Calculated properties

* orthorhombic BiAl2O5 (Pnma, No. 62): r2SCAN+rVV10 cell volume V 682.2 Å³, number of atoms in the cell 64
* DyNd4Ni6Pb11 (Cmmm): GGA-PBE cell volume V (Z = 2) 1057 Å³
* Ta3W (Cmcm): r2SCAN+rVV10 cell volume V 275.7 Å³, number of formula units Z 4, volume per atom 17.23 Å³
* SnGe7 (Pmm2): GFN1-xTB (tight binding) cell volume V 201.3 Å³, number of formula units Z 1
* monoclinic Al4PtNi (P2/m, No. 10): r2SCAN-L cell volume V 84.37 Å³, number of atoms in the cell 6, volume per atom 14.06 Å³
* cubic NiHg4 (Im-3m, No. 229): rev-vdW-DF2 cell volume V 231.3 Å³, number of atoms in the cell 10, volume per atom 23.13 Å³
* monoclinic NaAg3Te4O14 (C2/m, No. 12): GGA-PBEsol cell volume V (Z = 2) 565.1 Å³
* HgZnS2 (R3m): Stillinger-Weber (force field) cell volume V (hexagonal axes, 12 atoms) 267.8 Å³
* monoclinic IrBi2 (P2_1/c, No. 14): revPBE cell volume V (12 atoms) 312.4 Å³
* monoclinic V2WTiO8 (Pm, No. 6): GGA-PBE cell volume V 128.4 Å³, number of atoms in the cell 12
* tetragonal ZrCo2P2 (I4/mmm, No. 139): optPBE-vdW cell volume V 130.2 Å³, number of atoms in the cell 10
* monoclinic NiAl2 (P2_1/m, No. 11): SevenNet-0 (machine-learned potential) cell volume V (6 atoms) 80.64 Å³
* monoclinic Rb2Zn3PuF12 (C2/m, No. 12): r2SCAN+U cell volume V (36 atoms) 535.0 Å³
* tetragonal Mg8Al (I4/mmm, No. 139): r²SCAN cell volume V 392.2 Å³, number of atoms in the cell 18
* tetragonal MgTaCo6 (P4/mmm, No. 123): EAM (force field) cell volume V 105.6 Å³, number of formula units Z 1
* orthorhombic tin (Cmmm, No. 65): MACE-MPA-0 (machine-learned potential) cell volume V 58.40 Å³, number of atoms in the cell 2
* triclinic C16H15N3S2 (P-1, No. 2): r2SCAN+rVV10 cell volume V (Z = 2) 726.5 Å³, volume per atom 10.09 Å³
* MgV13O18 (P1): r2SCAN+U cell volume V 344.6 Å³, number of formula units Z 1
* tetragonal Pb4MnSe4Te (I-4, No. 82): r²SCAN cell volume V (Z = 2) 608.6 Å³
* hexagonal ScPd5 (P-62m, No. 189): r²SCAN cell volume V (6 atoms) 92.94 Å³
* triclinic La4Y2Ge3Se3 (P-1, No. 2): r²SCAN cell volume V (12 atoms) 342.0 Å³, volume per atom 28.50 Å³
* gamma′-trinickel aluminide (Pm-3m, No. 221): GGA-PBE cell volume V 45.35 Å³, number of atoms in the cell 4
* monoclinic cobalt ditelluride (C2/m, No. 12): r²SCAN cell volume V 394.8 Å³, number of formula units Z 6
* LiTi2(PO4)3 (R-3c): r²SCAN cell volume V (hexagonal axes, Z = 6) 1314 Å³
* tetragonal Ca2RhH5 (I4mm, No. 107): r²SCAN cell volume V 186.2 Å³, number of formula units Z 2
* trigonal sodium lutetium tungstate (P-3m1, No. 164): r²SCAN cell volume V (12 atoms) 197.3 Å³
* tetragonal ScTi3Al12 (P4mm, No. 99): GGA-PBE cell volume V (Z = 1) 259.9 Å³
* rhombohedral KPrS2 (R-3m, No. 166): GGA-PBEsol cell volume V (hexagonal axes) 321.5 Å³, number of formula units Z 3
* Mn2Co3Si (Cmmm): GGA-PBEsol cell volume V (24 atoms) 261.8 Å³
* tetragonal MgSn4Se5 (I4/m, No. 87): MACE-MPA-0 (machine-learned potential) cell volume V (Z = 2) 534.5 Å³
* monoclinic Zn2HfTiO6 (C2/m, No. 12): GGA-PBE cell volume V 254.9 Å³, number of formula units Z 2, volume per atom 12.74 Å³
* orthorhombic Sr2IrO3 (Immm, No. 71): r2SCAN-L cell volume V 184.1 Å³, number of atoms in the cell 12